GeS3TeZr in P3m1, trigonal was studied in LDA, where its volume of the conventional unit cell (6 atoms) equals 129.0 Å³.
MgPb2S4Sn in C2/m, monoclinic was studied in PET-OMat-S (machine-learned potential), where its volume of the conventional unit cell (Z = 2) equals 388.8 Å³ and its volume per atom equals 24.30 Å³.
Within AM05, AlGa4PSb4 in R3m, rhombohedral is found to have a volume of the conventional unit cell (hexagonal axes) of 814.6 Å³ and a number of formula units Z of 3.
sodium octahydrotriborate in Pmn2_1, orthorhombic was studied in r²SCAN+rVV10, where its volume of the conventional unit cell equals 192.2 Å³ and its number of formula units Z equals 2.
Within HSE06, Sc6C in P-31m is found to have a volume of the conventional unit cell (Z = 1) of 156.7 Å³.
InAl2N3 in P63mc was studied in PBE, where its volume of the conventional unit cell equals 149.1 Å³ and its number of formula units Z equals 2.
zirconium pentatelluride in Cmcm, orthorhombic was studied in LDA, where its volume of the conventional unit cell equals 769.9 Å³ and its number of atoms in the cell equals 24.
CaIr2Y in P4/mmm, tetragonal was studied in PET-OMat-S (machine-learned potential), where its volume of the conventional unit cell equals 80.32 Å³, its number of formula units Z equals 1 and its volume per atom equals 20.08 Å³.